First-principles data

Formula; Symmetry; Theory; Remark; Ratio of bulk to shear moduli (K/G); Speed of longitudinal sound waves [km/s]; Transverse wave speed cT [km/s]; Mean sound velocity vm [km/s]; θD [K]; κph,min [W/m-K]
YMgNiZn; F4̄3m; r²SCAN; metallic, and in good metals electrons carry most of the heat; 2.21; 4.72; 2.51; 2.80; 318; 0.79
ScMgRh₄Ga₂; P4/mmm; r²SCAN; metallic, and in good metals electrons carry most of the heat; 2.00; 5.74; 3.14; 3.50; 430; 1.1